Simulation summary

r²SCAN+rVV10 run on Sc2SbTe (P4/mmm) finished: reflectance at 450 nm = 36 %, reflectance at 550 nm = 34 %, reflectance at 633 nm = 34 %, reflectance at 650 nm = 34 %
r2SCAN run on RuRhPd2 (R3m) finished: reflectance at 450 nm = 71 %, reflectance at 550 nm = 73 %, reflectance at 633 nm = 73 %, reflectance at 650 nm = 74 %
r²SCAN+rVV10 run on Ge3Te4 (C2/m) finished: reflectance at 450 nm = 59 %, reflectance at 550 nm = 52 %, reflectance at 633 nm = 48 %, reflectance at 650 nm = 47 %
r2SCAN run on MgPt2Ge (Cmcm) finished: reflectance at 450 nm = 51 %, reflectance at 550 nm = 52 %, reflectance at 633 nm = 56 %, reflectance at 650 nm = 57 %